{"compound": "CrRh", "space_group": "P4/mmm", "method": "GGA-PBEsol", "unit cell volume (2 atoms) [Å³]": 24.87}